Calculated properties

- MgPtGa₂ (#63): r²SCAN unit-cell volume 272.3 Å³, number of formula units Z 4, volume per atom 17.02 Å³